Simulation summary

formula  symmetry  method  result
MoFe₄Rh  F-43m, #216  r2SCAN meta-GGA  absorptive part of the interband relative permittivity at 3 eV 21; absorptive part of the interband relative permittivity at 5 eV 9.3
ScRuAl₄  Pmma, #51  r2SCAN meta-GGA  absorptive part of the interband relative permittivity at 3 eV 15; absorptive part of the interband relative permittivity at 5 eV 9.5
NbV₄In  F-43m, #216  r2SCAN meta-GGA  absorptive part of the interband relative permittivity at 0.5 eV 143; absorptive part of the interband relative permittivity at 0.75 eV 74; absorptive part of the interband relative permittivity at 1 eV 46; absorptive part of the interband relative permittivity at 1.25 eV 43; absorptive part of the interband relative permittivity at 1.5 eV 34; absorptive part of the interband relative permittivity at 2 eV 25
Ca₂Au₃Al₂  Cmcm, #63  r2SCAN meta-GGA  absorptive part of the interband relative permittivity at 0.5 eV 103; absorptive part of the interband relative permittivity at 0.75 eV 59; absorptive part of the interband relative permittivity at 1 eV 38; absorptive part of the interband relative permittivity at 1.25 eV 26; absorptive part of the interband relative permittivity at 1.5 eV 19; absorptive part of the interband relative permittivity at 2 eV 9.9
Ca₂Ni₃Ga₄  Fmmm, #69  r2SCAN meta-GGA  absorptive part of the interband relative permittivity at 3 eV 11; absorptive part of the interband relative permittivity at 5 eV 5.1
La2AgAuSn2  P3m1  r2SCAN meta-GGA  absorptive part of the interband relative permittivity at 0.5 eV 13; absorptive part of the interband relative permittivity at 0.75 eV 11; absorptive part of the interband relative permittivity at 1 eV 13; absorptive part of the interband relative permittivity at 1.25 eV 22; absorptive part of the interband relative permittivity at 1.5 eV 40; absorptive part of the interband relative permittivity at 2 eV 22
CaLaRh₂Al  Imm2, #44  r2SCAN meta-GGA  absorptive part of the interband relative permittivity at 0.5 eV 46; absorptive part of the interband relative permittivity at 0.75 eV 42; absorptive part of the interband relative permittivity at 1 eV 34; absorptive part of the interband relative permittivity at 1.25 eV 29; absorptive part of the interband relative permittivity at 1.5 eV 21; absorptive part of the interband relative permittivity at 2 eV 13
YPt₄GaAl₂  R-3m, #166  r2SCAN meta-GGA  absorptive part of the interband relative permittivity at 0.5 eV 23; absorptive part of the interband relative permittivity at 0.75 eV 36; absorptive part of the interband relative permittivity at 1 eV 49; absorptive part of the interband relative permittivity at 1.25 eV 33; absorptive part of the interband relative permittivity at 1.5 eV 29; absorptive part of the interband relative permittivity at 2 eV 21
Tl₃SbO₇  Cmcm, #63  r2SCAN meta-GGA  absorptive part of the interband relative permittivity at 3 eV 2.6; absorptive part of the interband relative permittivity at 5 eV 3.2
YCo4In  F-43m  r2SCAN meta-GGA  absorptive part of the interband relative permittivity at 0.5 eV 97; absorptive part of the interband relative permittivity at 0.75 eV 57; absorptive part of the interband relative permittivity at 1 eV 32; absorptive part of the interband relative permittivity at 1.25 eV 21; absorptive part of the interband relative permittivity at 1.5 eV 22; absorptive part of the interband relative permittivity at 2 eV 23
Ti₂NbSi₆  C222, #21  r2SCAN meta-GGA  absorptive part of the interband relative permittivity at 3 eV 17; absorptive part of the interband relative permittivity at 5 eV 21
HfZrNiSi2  C2/m  r2SCAN meta-GGA  absorptive part of the interband relative permittivity at 0.5 eV 49; absorptive part of the interband relative permittivity at 0.75 eV 30; absorptive part of the interband relative permittivity at 1 eV 26; absorptive part of the interband relative permittivity at 1.25 eV 23; absorptive part of the interband relative permittivity at 1.5 eV 20; absorptive part of the interband relative permittivity at 2 eV 21